Computed values

At the r²SCAN level, Y₃AgCd₃Ga₂ (P6̄2m, #189) shows a mean imaginary dielectric constant ε₂ due to interband transitions at wavelengths of 800 to 2500 nm of 26.
According to HSE06, Y2C3N6 (C2/m) (-2.4% biaxial strain in the (001) plane) has a volume of 12 A^3/atom.
At the HSE06 level, vanadium incorporated on the Sn sublattice in cubic niobium-tin (on 1 of 8 sublattice sites) shows a mean density of states in a window of roughly ±0.4 eV centred on EF of 0.837 states/eV per atom.
According to r²SCAN, the Nb 3d core level of Nb₃B₄ (Immm, #71) (reference: niobium, in space group 229) has a binding energy relative to the Fermi level of 203.45 eV, a XPS chemical shift of 1.15 eV, a core-level binding energy shift due to initial-state effects of 1.03 eV and a screening contribution to the core-level shift of 0.12 eV.
At the a fit to the RPA's screening (on r2SCAN's bands) level, calcite-type scandium borate shows a screening wave vector of 1.48 Å⁻¹.
At the SCAN+rVV10 level, YScHf₂P₄ (P2/m, #10) shows a mean density of states in a window of roughly ±0.4 eV centred on EF of 0.323 states/eV per atom.
At the r²SCAN level, Mg7IrPt2 (P3m1) shows a density of states at the Fermi level of 0.32 per eV per atom.
At the r²SCAN level, RbTmO₂ (R3̄m, #166) (remark: 4f levels left out) shows a calculated Eg (direct) of 4.38 eV.